Calculated properties

Q: What does LDA give for BeCu2GeSe4 (I-4, no. 82)?
A: The cell volume V is 309.3 Å³ and the number of formula units Z is 2.

Q: What does BLYP give for Y3Fe5O12 (Ia-3d)?
A: The cell volume (160 atoms) is 1974 Å³.

Task: estimate the r2SCAN result for Cu3PSe4 (Pmn21).
Answer: unit cell volume (16 atoms) 326.3 Å³ and volume per atom 20.39 Å³

Q: What does SevenNet-l3i5 (machine-learned potential) give for CaPt3B (P4mm, no. 99)?
A: The cell volume (Z = 1) is 80.67 Å³.

Q: What does revTPSS give for Li2BaP2 (I4/mmm, no. 139)?
A: The unit-cell volume (10 atoms) is 198.1 Å³ and the volume per atom is 19.81 Å³.

Task: estimate the r2SCAN result for Ca4La3YIr4Zn4 (C2).
Answer: cell volume V (32 atoms) 772.7 Å³

Task: estimate the r2SCAN+rVV10 result for K2BeGeTe4 (I-42m, no. 121).
Answer: unit cell volume 485.0 Å³ and number of formula units Z 2

Task: estimate the r2SCAN result for corundum Ir2O3.
Answer: cell volume (hexagonal axes, Z = 6) 329.7 Å³

Q: What does r2SCAN+SOC give for AuZn2Ga (P4/mmm, no. 123)?
A: The cell volume (4 atoms) is 63.54 Å³.

Q: What does MACE-MPA-0 (machine-learned potential) give for RuCo2PtSi2 (P4mm, no. 99)?
A: The conventional cell volume (6 atoms) is 72.62 Å³.

Q: What does r2SCAN give for Li8TlBi2InO12 (P2, no. 3)?
A: The unit cell volume (Z = 1) is 253.2 Å³.

Q: What does PBE give for Na2In3Sn3 (Pmmm)?
A: The unit-cell volume (Z = 1) is 212.6 Å³.

Q: What does HSE06+D3 give for PbSbO2I (I4mm, no. 107)?
A: The cell volume (Z = 2) is 202.6 Å³.

Task: estimate the r2SCAN+rVV10 result for RbTl2TaTe4 (I222, no. 23).
Answer: unit cell volume (16 atoms) 634.1 Å³

Q: What does LDA give for HfZrCSi (P4/mmm, no. 123)?
A: The unit cell volume (4 atoms) is 61.30 Å³ and the volume per atom is 15.33 Å³.

Q: What does optPBE-vdW give for infinite-layer SrCuO2?
A: The unit cell volume (Z = 1) is 54.81 Å³.

Task: estimate the rev-vdW-DF2 result for Li3Ti4Cl11 (P3, no. 143).
Answer: cell volume V 369.4 Å³, number of formula units Z 1 and volume per atom 20.52 Å³

Task: estimate the PET-MAD-S 1.6 (machine-learned potential) result for LaSc2InN4 (P4/mmm, no. 123).
Answer: unit cell volume (8 atoms) 109.7 Å³

Q: What does PBEsol give for Li12CrMoN8 (P-4m2, no. 115)?
A: The cell volume V is 206.0 Å³, the number of formula units Z is 1 and the volume per atom is 9.363 Å³.

Task: estimate the r2SCAN+rVV10 result for Ca2SBr2 (R-3m, no. 166).
Answer: unit-cell volume (hexagonal axes) 420.8 Å³, number of atoms in the cell 15 and volume per atom 28.05 Å³

Q: What does vdW-DF-cx give for In4B2P3Sb2As (Cm, no. 8)?
A: The cell volume is 522.1 Å³ and the number of formula units Z is 2.

Q: What does r2SCAN give for TaNbC2 (R3m)?
A: The volume of the conventional unit cell (hexagonal axes) is 136.7 Å³, the number of formula units Z is 3 and the volume per atom is 11.39 Å³.

Task: estimate the PBEsol result for CsClF6 (R-3).
Answer: unit cell volume (hexagonal axes, Z = 3) 416.9 Å³

Q: What does r2SCAN+D4 give for Fr3SbTe3 (P213, no. 198)?
A: The cell volume V is 1489 Å³ and the number of formula units Z is 4.